{"compound": "Cr5Fe", "space_group": "Cmmm", "method": "EV93", "density of states within about 0.2 eV of the Fermi level [states/eV per atom]": 0.885, "spin polarisation near the Fermi level [%]": 21.95, "largest spin moment on one atom [μB]": 2.182}